DFT results

K$_2$PbNpS$_4$ [P2/m, no. 10], 237Np Mössbauer effect | r2SCAN+rVV10 | Np Mössbauer isomer shift with respect to NpAl$_2$ -2 mm/s
K2LiNp2S6 [C2/m], 237Np Mössbauer spectrum | r2SCAN+rVV10 | Np Mössbauer isomer shift with respect to NpAl$_2$ -13 mm/s
CaGaNpCl$_6$ [P-31c, no. 163], 237Np Mössbauer effect | r2SCAN meta-GGA | Np Mössbauer isomer shift with respect to NpAl$_2$ 30 mm/s
CsInNpF$_6$ [P312, no. 149], 237Np Mössbauer effect | r2SCAN meta-GGA | Np Mössbauer isomer shift with respect to NpAl$_2$ -7 mm/s
LiPbNpCl6 [P-31c], 237Np Mössbauer spectrum | r2SCAN meta-GGA | Np Mössbauer isomer shift with respect to NpAl$_2$ 29 mm/s